Computed values

With DFT-HSE06, we obtain for a F interstitial defect neighboring Ga on the Si site in zinc-blende Si0.5Ge0.5 in F-43m (alloy in an ordered configuration) (remark: Ga_Si–F_i(0) can rearrange into a lower defect; Ga_Si–F_i can rearrange into a lower defect; F_i(+1) can rearrange into a lower defect; F_i can rearrange into a lower defect) a binding energy (positive if they attract) (Fermi level at the valence band's top) of 0.43 eV.
With r2SCAN+rVV10, we obtain for Ge2O3 in R-3 a mean on site force constant (Ge) of 321 N/m and a mean on site force constant (O) of 246 N/m.
Calculations on La2Ni2Al3 in C2/m with DFT-r2SCAN yield an electrons per atom (filled shells, La 5d) of 2.3, a band centre from the Fermi level (filled shells, La 5d) of -1.91 eV, an electrons per atom (filled shells, La 4f) of 0.2, a band centre from the Fermi level (filled shells, La 4f) of -1.42 eV, an electrons per atom (filled shells, Ni 3d) of 8.9 and a band centre from the Fermi level (filled shells, Ni 3d) of -1.98 eV.
With DFT-r2SCAN, we obtain for LaW2SbO9 in C2/c a theoretical band gap of 4.1 eV.
Calculations on a Zn interstitial defect in cubic Sc2O3 in Ia-3 (at the chemical potential limit most favorable to the defect) with r2SCAN with HSE06 band edges (remark: further charges may be stable) yield a formation energy with Fermi level at valence band top (charge +2) of -3.26 eV, a formation energy with Fermi level at valence band top (charge +1) of 1.39 eV, a formation energy with Fermi level at valence band top (charge 0) of 5.51 eV, a formation energy with Fermi level at valence band top (charge -1) of 10.77 eV and a formation energy with Fermi level at valence band top (charge -2) of 15.89 eV.
With DFT-r2SCAN, we obtain for ScHfGa4 in Immm an electrons per atom (filled shells, Ga 4p) of 2.3 and a band centre from the Fermi level (filled shells, Ga 4p) of -4.17 eV.
With DFT-r2SCAN, we obtain for Hf3Zn in Pm-3m an elastic constant (C11) of 170 GPa, an elastic constant (C12) of 77.3 GPa and an elastic constant (C44) of 64.3 GPa.
With DFT-r2SCAN, we obtain for LiCo5S8 in F-43m a mean on site force constant (Li) of 71 N/m, a mean on site force constant (Co) of 203 N/m and a mean on site force constant (S) of 166 N/m.
Calculations on La2Au3Ge5 in Ibam with DFT-r2SCAN yield a states at Fermi level with spin-orbit coupling of 0.29 per eV per atom.
Calculations on HfTiTa14 in Cmmm with DFT-r2SCAN yield a states at the Fermi level of 1.36 per eV per atom.
Calculations on BaMn3(CO3)4 in R32 with r2SCAN+U yield a distance to the next valence band of its spin of 0.02 eV.
Calculations on Ga5BN6 in P3m1 with DFT-HSE06 yield a theoretical band gap of 3.3 eV.